Computed values

Compound & Space group & System & Method & Result \\
\hline
Tl$_2$TaCl$_4$F$_2$ & C2/m, No. 12 & - & r2SCAN+rVV10 & ΔE$_{hull}$ 21 meV/atom; cohesive energy per atom 4.17 eV/atom; density 5.92 g cm⁻³; formation energy per atom including spin-orbit coupling -1.899 eV/atom \\
Bi$_2$NiTiO$_6$ & P2$_1$/c, No. 14 & - & r2SCAN+U & Bi 6s PDOS per atom integrated over occupied states 1.8; VBM-referenced center of mass of the occupied Bi 6s partial DOS -8.39 eV; Bi 6p PDOS per atom integrated over occupied states 1.2; VBM-referenced center of mass of the occupied Bi 6p partial DOS -4.21 eV; Ni 3d PDOS per atom integrated over occupied states 8.2; VBM-referenced center of mass of the occupied Ni 3d partial DOS -3.01 eV \\
Co$_5$Si & Pmmn, No. 59 & - & r2SCAN & elastic stiffness C44 14.6 GPa; elastic stiffness C55 133 GPa; elastic stiffness C66 139 GPa \\
SrCu2(BO3)2 & I-42m & - & r2SCAN+U & Cu 3d PDOS per atom integrated over occupied states 9.2; VBM-referenced center of mass of the occupied Cu 3d partial DOS -3.59 eV; B 2p PDOS per atom integrated over occupied states 1.0; VBM-referenced center of mass of the occupied B 2p partial DOS -4.99 eV; O 2p PDOS per atom integrated over occupied states 5.1; VBM-referenced center of mass of the occupied O 2p partial DOS -3.55 eV \\
MgHg$_4$Te$_5$ & I$\bar{4}$, No. 82 & - & r2SCAN & calculated E$_g$ 0.21 eV \\
Fm$\bar{3}$m ScS(100) on top of Pmn2$_1$ AgCu$_2$PS$_4$(010) & - & - & r2SCAN+rVV10 & closest atomic contact across the interface 2.31 Å; potential step due to the interface dipole -1.69 eV \\
Cs$_2$TlMoCl$_6$ & Fm$\bar{3}$m, No. 225 & - & HSE06 & calculated E$_g$ 3.68 eV \\
WO$_3$ & P$\bar{4}$2$_1$m, No. 113 & - & r2SCAN & largest purely electronic Pockels coefficient r$_{el}$ 0.08 pm/V \\
SnGeSiO$_6$ (2$\bar{1}$$\bar{1}$2) & P312, No. 149 & - & r2SCAN & E$_{surf}$ 1.66 J m-2 \\
La$_5$Ga$_2$O$_2$ & Ima2, No. 46 & - & r2SCAN & formation enthalpy -1.65 eV/atom \\
C$_{14}$H$_{11}$LiO$_4$ & P$\bar{1}$, No. 2 & - & r2SCAN+rVV10 & valence-band separation E$_{v1}$ − E$_{v2}$ 0.00 eV \\
Na3RhF7 & Cm & - & r2SCAN & VB effective density of states at room temperature 6.2e+20 per cm³; spacing between the uppermost valence band and the next one of like spin 0.03 eV; energy separation between the spin-up and spin-down valence-band maxima 0.24 eV \\
KAgNpBr$_6$ & P$\bar{3}$1c, No. 163 & - & r2SCAN+U & formation enthalpy -1.47 eV/atom \\
Mg2MnCu3Bi3 & Imm2 & - & r2SCAN & formation enthalpy -0.07 eV/atom \\
Zr$_2$Pt$_2$Al & P4/mbm, No. 127 & - & r2SCAN & R(450 nm) 53 %; R(550 nm) 54 %; R(633 nm) 54 %; R(650 nm) 55 % \\
Ba3Sn2O7 & I4/mmm & (001) surface & r2SCAN & E$_{surf}$ 0.54 J m-2 \\